DFT results

With HSE06+SOC, we obtain for conduction electrons in SrCa6O(PO4)4 [R-3m, #166] a Seebeck coefficient at 300 K (doping 1e+18 per cm³) of -420 μV/K, a Seebeck coefficient at 300 K (doping 1e+19 per cm³) of -228 μV/K and a Seebeck coefficient at 300 K (doping 1e+20 per cm³) of -77 μV/K. Calculations on holes in Bi4GeSe7 [P-3m1] with HSE06+SOC yield a Seebeck coefficient at 300 K (doping 1e+18 per cm³) of 306 μV/K, a Seebeck coefficient at 300 K (doping 1e+19 per cm³) of 149 μV/K, a Seebeck coefficient at 300 K (doping 1e+20 per cm³) of 116 μV/K and a Seebeck coefficient at 300 K (doping 1e+21 per cm³) of 40 μV/K. With HSE06+SOC, we obtain for free holes in digold sulfide [Pn-3m, #224] a Seebeck coefficient at 300 K (doping 1e+18 per cm³) of 405 μV/K, a Seebeck coefficient at 300 K (doping 1e+19 per cm³) of 218 μV/K, a Seebeck coefficient at 300 K (doping 1e+20 per cm³) of 87 μV/K and a Seebeck coefficient at 300 K (doping 1e+21 per cm³) of 40 μV/K. Calculations on holes in Ca3Si2P4 [P21/c] with r2SCAN+SOC (remark: The undoped crystal's own electrons and holes change the coefficient by 10 μV/K or more up to 10¹⁸ per cm³ at 900 K, and the second set's often at heavier doping and lower temperature too. Those values hang on the gap, and on giving electrons and holes the same relaxation time. r2SCAN usually makes a gap too narrow. HSE06 gives these bands a gap of 1.52 eV) yield a Seebeck coefficient at 300 K (doping 1e+18 per cm³) of 460 μV/K, a Seebeck coefficient at 300 K (doping 1e+19 per cm³) of 266 μV/K, a Seebeck coefficient at 300 K (doping 1e+20 per cm³) of 98 μV/K and a Seebeck coefficient at 300 K (doping 1e+21 per cm³) of 35 μV/K.